MS2 predicts that BaScGeH [P-6m2] has a cell volume V of 90.67 Å³ and a number of atoms in the cell of 4.
r²SCAN+rVV10 gives Na8PdBi7Sb2 [P4/mmm] a cell volume V of 954.7 Å³, a number of atoms in the cell of 36 and a volume per atom of 26.52 Å³.
r²SCAN+D3(BJ) predicts that Pt5Zn3 [R-3m] has a cell volume V (hexagonal axes) of 345.5 Å³, a number of atoms in the cell of 24 and a volume per atom of 14.40 Å³.
r²SCAN+rVV10 predicts that Mg3SbP [P21212] has a cell volume V (40 atoms) of 1004 Å³.
r2SCAN predicts that MnCo2Ir [Fm-3m] has a cell volume V of 203.2 Å³ and a number of atoms in the cell of 16.
r²SCAN+D4 predicts that TaW6 [R-3m] has a cell volume V (hexagonal axes) of 337.1 Å³ and a number of formula units Z of 3.
r2SCAN predicts that Ga2O [P-3m1] has a cell volume V (Z = 1) of 47.25 Å³.
r2SCAN predicts that Hg2ThOF6 [Fd-3m] has a cell volume V (80 atoms) of 1189 Å³.